Computed values

Formula & Symmetry & Functional & Orbital moments (spins along b, Co) [μB] \\
\hline
Co-Pd-Pt compound Co2PdPt & Cmmm & r2SCAN+SOC & 0.096 \\